Compound	Space group	Method	Signed inversion gap at the r2SCAN level (positive if normal, negative if inverted) [eV]
Cs2TlBiBr6	Fm-3m	r2SCAN with spin-orbit coupling	0.45